Computed values

* SrCaAu2Sb2 (space group P-3m1): r2SCAN+rVV10 elastic stiffness constant C$_{11}$ 144 GPa, elastic stiffness constant C$_{12}$ 69.6 GPa, elastic stiffness constant C$_{13}$ 24.2 GPa, elastic stiffness constant C$_{33}$ 67.0 GPa, elastic stiffness constant C$_{44}$ 25.1 GPa, elastic stiffness constant C$_{14}$ 5.3 GPa
* Rb$_3$TlIn$_2$O$_6$ (space group C2/m): r2SCAN 4p-projected electron count per Rb site in the occupied bands 5.9, normalized first moment of the occupied Rb 4p projected density of states about the VBM -9.99 eV, 6s-projected electron count per Tl site in the occupied bands 0.8, normalized first moment of the occupied Tl 6s projected density of states about the VBM -4.76 eV, 6p-projected electron count per Tl site in the occupied bands 0.8, normalized first moment of the occupied Tl 6p projected density of states about the VBM -2.18 eV
* Ba$_2$Cu$_2$ThSe$_5$ (space group C2/m): r2SCAN and r2SCAN+rVV10 ion-clamped dielectric constant 7.09, ionic contribution to the dielectric constant 6.80, refractive index 2.66, Δn 0.206, reflectance in the transparent region below the gap 0.206, electronic polarizability α$_e$ 42.0 Å³ per formula unit
* α-copper gallium oxide, $\mathrm{Au_{Ga}}$ center, 7.69% Au: r2SCAN+D3(BJ)-ATM net spin magnetisation per cell 2 μB, maximum site-projected spin moment 0.800 μB
* TaCr$_2$Mn (space group F-43m): BEEF-vdW c$_{44}$ 79.60 GPa, Poisson's ratio (Voigt–Reuss–Hill average) 0.309, polycrystalline longitudinal sound velocity 5.902 km/s, S-wave velocity of the polycrystalline material 3.100 km/s, Debye temperature from elastic wave velocities 438.7 K
* AgAl(Te$_{1-x}$S$_x$)$_2$ (x = 0.896) (space group I-42d), configurationally random alloy: HSE06 calculated SOC-corrected band gap 2.54 eV
* BaCu$_2$O$_2$ (space group I4$_1$/amd), $\mathrm{Mg_{Cu}}$ center: r2SCAN with HSE06 band edges (+/0) donor level above the valence band 2.51 eV, (+/0) donor level below the conduction band 0.07 eV
* Ca4As2HBr (space group R-3m): LDA calculated band-gap energy 1.2 eV
* Sr4N2Se (space group Cmcm): HSE06 calculated band-gap energy 1.2 eV
* Ba2SiS4 (space group P21/c): r2SCAN+rVV10 effective mass of electrons 2.20 m_0
* Rb$_4$PbP$_2$S$_8$ (space group Ibam): r2SCAN+rVV10 calculated smallest direct band-gap energy E$_g$,dir 2.80 eV, calculated SOC-corrected band gap 2.28 eV
* RbOsF$_6$ (space group R-3): HSE06 lowest q = 0 optical phonon frequency ν$_{opt}$ (minus sign if imaginary) 29.65 1/cm
* KBH4 (space group P42/nmc): r2SCAN B/G 1.65, speed of sound (longitudinal) 4.90 km/s, shear sound velocity 2.84 km/s, average acoustic velocity 3.15 km/s, Debye temperature (Θ$_D$) 410 K, amorphous limit of the lattice thermal conductivity 1.1 W m⁻¹ K⁻¹
* CrMnNi4Sn2 (space group R-3m): r2SCAN unscreened Drude plasma energy 4.79 eV, minimum unscreened ħω_p over polarizations 4.20 eV, position of the lowest plasmon resonance 14.57 eV, −ε′/ε″ (633 nm) 0.03, solar absorptance of an opaque sample 44 %, daylight transmission at 10 nm thickness 34 %
* Li2CrCl4 (space group C2/c): r2SCAN+U (remark: without LO-TO splitting) top zone-centre optical mode 357 1/cm
* Ba$_7$Nb(BO$_3$)$_6$ (space group R-3), (10-10) face, outermost layer 2 O, subsurface BaB$_2$O: r2SCAN E − E$_{VBM}$ of occupied surface states 0.29 eV, empty surface state depth below E$_C$ 0.17 eV, direction-averaged surface stress (tensile positive) 0.4 N/m
* La$_7$Ni$_2$Te$_2$ (space group Imm2): r2SCAN average volume per atom 31 Å^3/atom
* YPd$_2$Sb (space group Fm-3m): r2SCAN (remark: elastically unstable) elastic stiffness constant C$_{11}$ 106 GPa, elastic stiffness constant C$_{12}$ 119 GPa, elastic stiffness constant C$_{44}$ 36.5 GPa
* In$_6$PoO$_{12}$ (space group R-3): r2SCAN hull distance 30 meV/atom, E$_{coh}$ 4.27 eV atom⁻¹, ρ 7.51 g/cm3, formation energy with SOC -1.566 eV atom⁻¹
* Ti$_2$CuZn$_3$ (space group R-3m): PET-OMat-S (machine-learned potential) heat of formation -0.2 eV atom⁻¹
* KTlCuBr4 (space group P21/m): r2SCAN+rVV10 shifted to the HSE06 gap calculated excess of the optical onset over the energy gap 0.10 eV, absorption threshold for vertical transitions at α = 10 μm⁻¹ 1.98 eV, ideal solar cell efficiency for a 0.5 μm thick absorber with direct absorption only 29.7 %
* BaCuIn2 (space group Cmcm): r2SCAN Re(ε) at 633 nm -0.41, ε″(633 nm) 17
* spinel Y$_2$CdSe$_4$ (space group Fd-3m): r2SCAN+rVV10 bulk modulus B$_0$ 60 GPa
* Ba$_2$GeS$_5$ (space group Cm): r2SCAN+rVV10 hull distance 88 meV/atom, E$_{coh}$ 4.42 eV atom⁻¹, ρ 3.89 g/cm3